Computed values

## LuBiV<sub>2</sub>O<sub>8</sub> (#119)
PET-OMAD-S (machine-learned potential) results
mean linear thermal expansion coefficient at 300 K: 13.61 10⁻⁶/K
thermal expansion coefficient across the c axis at 300 K: 14.83 10⁻⁶/K
thermal expansion coefficient along the c axis at 300 K: 11.17 10⁻⁶/K
mean Grüneisen parameter at 300 K: 2.070
heat capacity at constant pressure at 300 K: 238.2 J/(mol K)
entropy at 298.15 K: 280.7 J/(mol K)

## Ca<sub>3</sub>Au<sub>2</sub>Pb<sub>3</sub> (#189)
DFT (r2SCAN) results
energy above hull: 3 meV/atom
cohesive energy: 3.36 eV/atom
states at Fermi level: 0.46 per eV per atom
unenhanced Sommerfeld coefficient: 8.64 mJ/(mol K²)
density: 8.88 g/cm³
formation energy with spin-orbit coupling: -0.678 eV/atom

## La<sub>7</sub>Ge<sub>3</sub> (#186)
DFT (r2SCAN) results
energy above hull: 0.0 meV/atom
cohesive energy: 4.61 eV/atom
states at Fermi level: 0.45 per eV per atom
unenhanced Sommerfeld coefficient: 10.5 mJ/(mol K²)
density: 6.14 g/cm³

## CaAl<sub>9</sub>TiO<sub>15</sub>(BO<sub>3</sub>) (#176), element: Ca
r2SCAN, harmonic results
ratio of the lowest phonon gap's upper edge to its lower (1 if there is no gap) by r2SCAN: 1.16
zero-point energy by r2SCAN: 92.3 meV per atom
vibrational entropy at 298 K by r2SCAN: 354 J/(mol K)
mean frequency of Ca's vibrations by r2SCAN: 191 cm⁻¹
mean force constant of Ca by r2SCAN: 124 N/m